LDA run on InBiS2 (C2/m) finished: unit cell volume (Z = 4) = 402.4 Å³
r2SCAN+U run on CrVO3 (Ibca) finished: unit cell volume (Z = 16) = 816.0 Å³